SmCrTeO6 [P-31c] | r2SCAN+U | formation energy per atom -2.39 eV/atom